Computed values

## F-43m CdS(110) on F-43m InP(110)
r2SCAN+rVV10 with HSE06 band edges results
remark: this method missed its lab check
conduction-band edge of CdS above that of InP: -0.14 eV
experimental value: the interface of CdS with InP: conduction band offset 0.56 eV (InP's edge is the higher)